Fe4SiGe3 (Im-3m, #229) by DFT-r2SCAN => unit-cell volume 180.8 Å³, number of formula units Z 2
Au2Ga (Pnma) by PET-OMat-S (machine-learned potential) (remark: doubtful: the cells may differ in a second way, such as a distortion that only some of them made, so their differences needn't come from the stated change) => unit-cell volume (Z = 4) 216.1 Å³, volume per atom 18.01 Å³
carborundum (SiC) (P-6m2, #187) by PET-OMat-S (machine-learned potential) => unit-cell volume (2 atoms) 18.29 Å³
C8P4S3 (Cm, #8) by r2SCAN+rVV10 => unit-cell volume (Z = 8) 2226 Å³, volume per atom 18.55 Å³